According to r2SCAN with HSE06 band edges, Pb on Ba's site in BaPbF6 (R-3) (in the growth that favours it most) (remark: further charges may be stable) has a formation energy with the Fermi level at midgap of 0.19 eV.
At the r2SCAN+rVV10 with HSE06 band edges level, Si<sub>Ga</sub> in Ag<sub>2</sub>InGaTe<sub>4</sub> (I-4) (optimal growth conditions for forming the defect) shows a formation energy with the Fermi level at midgap of 0.57 eV.
According to r2SCAN+rVV10 with HSE06 band edges, Al<sub>Zn</sub> in Sr<sub>2</sub>ZnSbP (P2<sub>1</sub>/m) (optimal growth conditions for forming the defect) has a formation energy with the Fermi level at midgap of 0.85 eV.
At the r2SCAN+rVV10 with HSE06 band edges level, Cu<sub>i</sub> in KCuS (Pnma) (optimal growth conditions for forming the defect) shows a formation energy with the Fermi level at midgap of 1.46 eV.
At the r2SCAN with HSE06 band edges level, O-site N (NO) in B1 Cl2 K1 O3 Zn2 (R32) (optimal growth conditions for forming the defect) shows a formation energy with the Fermi level at midgap of 2.23 eV.
At the r2SCAN with HSE06 band edges level, O vacancy in CaZn3O4 (Cm) (site 2a at 0.31 0 0.29, in the growth that favours it most) (remark: further charges may be stable) shows a formation energy with the Fermi level at midgap of -0.91 eV.
At the r2SCAN with HSE06 band edges level, Sb<sub>Sn</sub> in Al<sub>2</sub>Sn(BO<sub>3</sub>)<sub>2</sub>F<sub>2</sub> (I4<sub>1</sub>/amd) (optimal growth conditions for forming the defect) (remark: further charges may be stable) shows a formation energy with the Fermi level at midgap of 1.28 eV.
At the r2SCAN+rVV10 with HSE06 band edges level, O<sub>i</sub> in β-lead monoxide (optimal growth conditions for forming the defect) shows a formation energy with the Fermi level at midgap of 1.29 eV.
At the r2SCAN+rVV10 with HSE06 band edges level, V<sub>La</sub> in La<sub>2</sub>MgZnTe<sub>5</sub> (Cmc2<sub>1</sub>) (4a site at x = 0, y = 0.11, z = 0, growth conditions giving the lowest defect formation energy) (remark: further charges may be stable) shows a formation energy with the Fermi level at midgap of 1.59 eV.
At the r2SCAN+rVV10 with HSE06 band edges level, V<sub>Bi</sub> in Rb<sub>3</sub>Ac<sub>2</sub>BiS<sub>6</sub> (C2/m) (optimal growth conditions for forming the defect) shows a formation energy with the Fermi level at midgap of 1.48 eV.
At the r2SCAN with HSE06 band edges level, Hf<sub>i</sub> in Cu<sub>2</sub>HfSe<sub>3</sub> (C2/m) (optimal growth conditions for forming the defect) shows a formation energy with the Fermi level at midgap of 3.60 eV.
According to r2SCAN+rVV10 with HSE06 band edges, Se<sub>Te</sub> in Mg<sub>2</sub>Cd<sub>2</sub>TeSe<sub>3</sub> (C2) (optimal growth conditions for forming the defect) (remark: Its formation energy is below zero at every Fermi level, so either the crystal takes up this defect in bulk, or a competing phase that would limit it isn't listed) has a formation energy with the Fermi level at midgap of -0.23 eV.